Computed values

compound & symmetry & case & method & (−1/−2) charge transition level above the VBM [eV] & (−1/−2) charge transition level below the CBM [eV] \\
\hline
CaAl2SiO6 & Cc & Ca vacancy & r²SCAN with HSE06 band edges & 2.67 & 3.98 \\